Ta2AgAl3 in P63/mmc | r²SCAN | imaginary dielectric function ε2 (interband only) at 3 eV 16 | imaginary dielectric function ε2 (interband only) at 5 eV 11
CuS2 in Pnnm, (010) slab, S termination above Cu | r²SCAN | surface energy σ 0.29 J/m²
BaTa2O6 in Pbam, at 600 K | r²SCAN | a-axis lattice thermal conductivity of a single 100 nm grain 1.5 W/m·K | intragrain lattice thermal conductivity along b for a grain size of 100 nm 1.3 W/m·K | lattice thermal conductivity along the c axis within a single 100 nm grain 4.7 W/m·K
Sr2Si5N8 in Pmn21 | r²SCAN | Si 3p orbital occupancy per atom 1.2 | DOS-weighted average of E − E_VBM over occupied Si 3p states -5.15 eV | N 2p orbital occupancy per atom 4.6 | DOS-weighted average of E − E_VBM over occupied N 2p states -3.43 eV
Ba3Mg2In7 in R-3m | r²SCAN | unscreened free-carrier plasma energy ħω_p 4.36 eV | lowest of the three principal unscreened plasma energies 3.83 eV | lowest bulk plasmon energy 10.41 eV | plasmonic FOM (−Re ε/Im ε) at 633 nm 0.51 | solar absorptivity of the opaque material 32 % | T_vis of a 10 nm film 22 %
Ba2Ag2AsP in P-6m2 | r²SCAN+rVV10 | elastic tensor component C11 121 GPa | elastic tensor component C12 38.5 GPa | elastic tensor component C13 30.2 GPa | elastic tensor component C33 77.1 GPa | elastic tensor component C44 32.6 GPa
Rh2GaSi in P4/mmm | r²SCAN | L* 76 | a* coordinate in CIELAB color space 2 | b* value 1 | C* value in CIELAB color space 2
Sc2NiPd in P4/mmm | r²SCAN | ratio of absorption cross-section to particle volume for a small sphere suspended in water at wavelengths of 400 to 700 nm 24 μm²/μm³ | ratio of absorption cross-section to particle volume for a small sphere suspended in water at wavelengths of 700 to 1350 nm 9.2 μm²/μm³
NaCaSb in P-62m | HSE06 | computed bandgap energy 1.51 eV
SnCl2F2 in P-1 | r²SCAN+rVV10 shifted to the HSE06 gap | photon energy hν at the 1 per micron onset of direct absorption 4.09 eV | computed optical absorption onset relative to Eg 0.08 eV | photon energy hν at the 10 per micron onset of direct absorption 5.50 eV | direct absorption coefficient at 589 nm 0.00 per μm | ideal PCE at 0.5 μm absorber thickness (direct transitions only) 0.0 %
HfVIr in Imma | r²SCAN | avg. Bader vol. (Hf) 13.9 Å³ | avg. Bader vol. (V) 11.7 Å³ | avg. Bader vol. (Ir) 22.8 Å³
HfS2 in R-3m, S vacancy | HSE06 (remark: further charges may be stable) | trap level Et − Ev (2+/+) 1.70 eV | trap depth Ec − Et (2+/+) 0.08 eV | trap level Et − Ev (+/0) 1.76 eV | trap depth Ec − Et (+/0) 0.02 eV
Zr3Rh2Si3 in Cmcm | r²SCAN | Zr 4d partial density of states at the Fermi level per eV per Zr atom 0.97 | Rh 4d partial density of states at the Fermi level per eV per Rh atom 0.64 | Si 3p partial density of states at the Fermi level per eV per Si atom 0.21
Sc5PSe5 in C2/m | r²SCAN | ε′(633 nm) 5.4 | ε2 at 633 nm 2.5
Ag3TeSe2 in P21/m | r²SCAN+rVV10 | Ag 4d orbital occupancy per atom 9.8 | DOS-weighted average of E − EF over occupied Ag 4d states -4.05 eV | Te 5s orbital occupancy per atom 1.9 | DOS-weighted average of E − EF over occupied Te 5s states -11.20 eV | Te 5p orbital occupancy per atom 4.1 | DOS-weighted average of E − EF over occupied Te 5p states -3.06 eV
LaLuCu2O2Te2 in P4mm | HSE06 | computed direct gap Eg,dir 2.135 eV | hole eff. mass (directional harmonic avg.) 0.385 m0 | Voigt–Reuss–Hill shear modulus 26.62 GPa | Young's modulus (Voigt–Reuss–Hill average) 71.46 GPa | second-order elastic constant C11 155.0 GPa | second-order elastic constant C12 42.89 GPa
LaRuSbO6 in P312 | HSE06 | computed bandgap energy 1.64 eV
tetragonal Sn(101)/tetragonal ZnSnAs2(101) interface | r²SCAN+rVV10 with HSE06 band edges (remark: this method failed a lab check: a barrier's change between two metals on one substrate) | Ec − EF at the interface 0.465 eV | EF − Ev at the interface 0.178 eV
In2Au2Sn in P-3m1 | PBEsol | bulk modulus B 70 GPa
NiP5O14 in P21/c | r²SCAN+U | me* (DOS) 11 m0 | conduction band effective density of states Nc at room temperature 9.7e+20 per cm³ | ΔE to next CB (same spin) 0.00 eV | mh* 30 m0 | valence band DOS mass 13 m0 | valence band effective density of states Nv at room temperature 1.2e+21 per cm³
CaBi2O4 in C2/m, at 600 K | r²SCAN+rVV10 | heat-carrier mean free path (median) 6.1 nm | κ-weighted median phonon speed 2.2 km s⁻¹ | median phonon lifetime (heat-carrying modes) 3.2 ps
spinel CuAl5S8 | r²SCAN | electron effective mass m* 0.54 m0
Cr2In in I4/mmm | r²SCAN+rVV10 | formation energy per atom 0.42 eV atom⁻¹
CaVO3 in P-1 | HSE06 | computed bandgap energy 2.89 eV